DFT results

Ca3Pa2MgP6 (space group C2/m) by r²SCAN → cell volume per atom 23.4 Å³/atom
MnZr$_2$TiS$_6$ (space group R3, no. 146) by r²SCAN → cell volume per atom 20.3 Å³/atom
Ce$_2$ICl$_5$ (space group Pm, no. 6) by r2SCAN+U → minimum Ce–Cl interatomic distance 2.89 Å, minimum Ce–I interatomic distance 3.26 Å
LaIrSbO (space group P4/nmm, no. 129) by r²SCAN → single-crystal elastic constant C11 193 GPa, single-crystal elastic constant C12 80.2 GPa, single-crystal elastic constant C13 68.8 GPa, single-crystal elastic constant C33 93.4 GPa, single-crystal elastic constant C44 49.0 GPa, single-crystal elastic constant C66 78.7 GPa
Hf$_6$TiN$_7$ (space group R$\bar{3}$, no. 148), $\mathrm{V_{N}}$[0] defect (next to 6 Hf), supercell size: 28 atoms by r²SCAN → average DOS within approximately ±0.4 eV of the Fermi level 0.344 states/eV per atom
wurtzite FeN (space group P6$_3$mc, no. 186), (21$\bar{3}$0) facet, nonmagnetic calculation by GGA-PBEsol → work function 4.81 eV
Mn$_2$GaCr$_3$S$_8$ (space group R$\bar{3}$m, no. 166) by r2SCAN and PBEsol+U → static ε$_r$ 12.5
NiAlCrO4 (space group P4122) by r2SCAN+U → mean Bader effective charge Q$_B$ of Ni 1.32 e, mean Bader effective charge Q$_B$ of Al 2.56 e, mean Bader effective charge Q$_B$ of Cr 1.88 e, mean Bader effective charge Q$_B$ of O -1.44 e
CaMg2Zn (space group Cmcm) by r²SCAN → magnitude of the Zn quadrupole coupling constant 11.6 MHz, Zn NQR frequency ν$_{NQR}$ (highest line) 3.36 MHz
Fe$_3$H (space group P$\bar{4}$m2, no. 115) by r²SCAN → cell volume per atom 9.5 Å³/atom
CuZnAlSe$_3$ (space group Cm, no. 8) by MACE-MPA-0 (machine-learned potential) → cell volume per atom 22.9 Å³/atom
Cr$_3$W(PO$_4$)$_6$ (space group P1, no. 1) by r2SCAN+U → formation energy relative to the convex hull 28 meV atom⁻¹, density ρ 3.52 g/cm³
BaPdCuGe$_2$ (space group I$\bar{4}$m2, no. 119) by r²SCAN → minimum Cu–Ge interatomic distance 2.50 Å, minimum Pd–Ge interatomic distance 2.50 Å, minimum Ba–Ge interatomic distance 3.48 Å
FeHCl$_4$ (space group P2$_1$/m, no. 11) by r2SCAN+U+rVV10 → average spin moment m$_s$ per Fe site including the moments it induces 5 Bohr magnetons
La$_2$Cu$_2$Zn (space group C2/c, no. 15) by r²SCAN → absorptive part of the interband relative permittivity at 0.5 eV 93, absorptive part of the interband relative permittivity at 0.75 eV 65, absorptive part of the interband relative permittivity at 1 eV 53, absorptive part of the interband relative permittivity at 1.25 eV 44, absorptive part of the interband relative permittivity at 1.5 eV 31, absorptive part of the interband relative permittivity at 2 eV 17
Fe$_3$B$_2$ (space group P4/mbm, no. 127), nonmagnetic calculation by r²SCAN → cell volume per atom 8.1 Å³/atom
Ti$_3$Nb$_2$W$_2$N$_7$ (space group P3m1, no. 156) by MACE-MPA-0 (machine-learned potential) → ΔE$_f$ -1.06 eV per atom
VO(PO4) (space group C2/m) by r2SCAN+rVV10 shifted to the HSE06 gap → static index of refraction (electronic only) 2.00, optical dielectric constant 3.99, real part of the complex refractive index at 589 nm 2.07, birefringence in the long-wavelength limit 0.049, optical birefringence at 589 nm 0.088, Abbe number (ν$_d$) 18
AuAlO$_2$ (space group I$\bar{4}$2d, no. 122) by N12 → cell volume per atom 12.7 Å³/atom
Ba$_2$ZnMoO$_6$ (space group Fm$\bar{3}$m, no. 225), $\mathrm{V_{Mo}}$ defect, at the chemical potential limit most favorable to the defect by r2SCAN with HSE06 band edges → formation energy E$_f$ of the defect with charge +3 for a Fermi level at the top of the valence band 0.97 eV, formation energy E$_f$ of the defect with charge +1 for a Fermi level at the top of the valence band 4.61 eV, formation energy E$_f$ of the defect with charge -1 for a Fermi level at the top of the valence band 8.32 eV, formation energy E$_f$ of the defect with charge -2 for a Fermi level at the top of the valence band 10.36 eV, formation energy E$_f$ of the defect with charge -3 for a Fermi level at the top of the valence band 12.80 eV
MnPO4·H2O (space group C2/c), (001) surface, ending in half a plane of Mn over O, from the bulk band edges by HSE → surface electron affinity χ 4.64 eV
BaRhS2 (space group Cmcm) by r2SCAN+rVV10 → computed electronic band gap 0.00 eV
MgS (space group P42/mnm), temperature: 300 by r²SCAN → largest eigenvalue of κ$_{lat}$ (r2SCAN, phonon BTE, T = 300 K) 26.16 W m-1 K-1, isotopically pure average lattice thermal conductivity at 300 K (r2SCAN, BTE) 21.74 W m-1 K-1, four-phonon contribution to the total scattering rate of heat-carrying phonons at 300 K (BTE, r2SCAN) 12.1 %, phonon mean free path at 50% cumulative lattice thermal conductivity at 300 K (BTE, r2SCAN) 56.0 nm, r2SCAN phonon thermal conductivity in the a direction at 300 K from Boltzmann transport theory 18.39 W m-1 K-1, component of the lattice thermal conductivity tensor along b at 300 K (DFT-r2SCAN, BTE) 18.39 W m-1 K-1
NiTi2O5 (space group Cmcm), neutral O vacancy (next to 1 Ni and 2 Ti), 48-atom cell by r²SCAN (remark: doubtful) → cell spin magnetic moment 10 Bohr magnetons